Calculations on Sr2InTeO6 (#14) with HSE06 hybrid DFT yield a computed band gap in the presence of spin-orbit coupling of 0.00 eV.
Calculations on Sr3Ni2Cu2Sb4 (#164) with HSE06 hybrid DFT yield a computed band gap in the presence of spin-orbit coupling of 0.00 eV.